Calculated properties

Task: estimate the PBEsol+DMFT at 600 K with a fixed double counting result for NiV2S4 in C2/m (double counting: fixed, kelvin: 600).
Answer: proportion of states on the magnetic ions at the poorer edge of the DMFT band gap, defined as 0 if the gap is absent or set by a broad band 0.0 % and electronic heat capacity coefficient by DMFT 43.4 mJ/(mol K²)

Q: What does PET-OMAD-S (machine-learned potential) give for matlockite-type SrFCl in P4/nmm?
A: The S(298.15 K) is 96.57 J/(mol K).